{"formula": "tetragonal zinc germanium arsenide (110) on cubic zinc selenide (110)", "xc": "r2SCAN+rVV10 with HSE06 band edges", "remark": "not checked against measurements", "VBO (ZnGeAs₂ relative to ZnSe) [eV]": 1.02, "CBO (ZnGeAs₂ relative to ZnSe) [eV]": -0.30}
{"formula": "tetragonal praseodymium oxychloride (001) on cubic germanium(100)", "xc": "r2SCAN+rVV10 with HSE06 band edges", "remark": "4f levels left out", "VBO (PrOCl relative to Ge) [eV]": -2.39, "CBO (PrOCl relative to Ge) [eV]": 2.83}
{"formula": "I-42d CuGaTe2(103) on I-42d CuInTe2(103), fit 2", "xc": "r2SCAN+rVV10 with dielectric-dependent hybrid r2SCAN band edges", "remark": "not checked against measurements", "VBO (CuGaTe₂ relative to CuInTe₂) [eV]": 0.06, "CBO (CuGaTe₂ relative to CuInTe₂) [eV]": 0.42}
{"formula": "tetragonal CaGeN₂(001) on cubic beryllium telluride (100)", "xc": "r2SCAN+rVV10 with HSE06 band edges", "VBO (CaGeN₂ relative to BeTe) [eV]": -1.09, "CBO (CaGeN₂ relative to BeTe) [eV]": 0.540}
{"formula": "tetragonal InGaSb₂(100) [zincblende (110)] on cubic Cu₃VS₄(110)", "xc": "r2SCAN+rVV10 with HSE06 band edges", "VBO (InGaSb₂ relative to Cu₃VS₄) [eV]": 1.10, "CBO (InGaSb₂ relative to Cu₃VS₄) [eV]": -0.78}
{"formula": "cubic strontium oxide (100) on cubic potassium manganese fluoride (100)", "xc": "r2SCAN+rVV10 with HSE06 band edges", "VBO (SrO relative to KMnF₃) [eV]": -0.613, "CBO (SrO relative to KMnF₃) [eV]": -0.915}
{"formula": "F-43m GaAs(110) on F-43m CdS(110)", "xc": "r2SCAN+rVV10 with HSE06 band edges", "VBO (GaAs relative to CdS) [eV]": 1.39, "CBO (GaAs relative to CdS) [eV]": 0.590}
{"formula": "cubic niobium iron antimonide (110) on cubic zinc gallate (110)", "xc": "r2SCAN+rVV10 with HSE06 band edges", "VBO (NbFeSb relative to ZnGa₂O₄) [eV]": 3.21, "CBO (NbFeSb relative to ZnGa₂O₄) [eV]": 0.05}
{"formula": "hexagonal SrAs(101̄0) on hexagonal CaTa₄O₁₁(101̄2)", "xc": "r2SCAN+rVV10 with HSE06 band edges", "VBO (SrAs relative to CaTa₄O₁₁) [eV]": 4.33, "CBO (SrAs relative to CaTa₄O₁₁) [eV]": -0.05}
{"formula": "rhombohedral sodium azide (011̄2) on rhombohedral boron suboxide (011̄2)", "xc": "r2SCAN+rVV10 with HSE06 band edges", "VBO (NaN₃ relative to B₆O) [eV]": -1.81, "CBO (NaN₃ relative to B₆O) [eV]": 0.624}
{"formula": "cubic magnesium germanide (111) on cubic scandium fluoride (110)", "xc": "r2SCAN+rVV10 with HSE06 band edges", "VBO (Mg₂Ge relative to ScF₃) [eV]": 6.73, "CBO (Mg₂Ge relative to ScF₃) [eV]": -1.65}
{"formula": "orthorhombic magnesium silicon nitride (010) on cubic beryllium sulfide (110)", "xc": "r2SCAN+rVV10 with HSE06 band edges", "VBO (MgSiN₂ relative to BeS) [eV]": 0.206, "CBO (MgSiN₂ relative to BeS) [eV]": 1.72}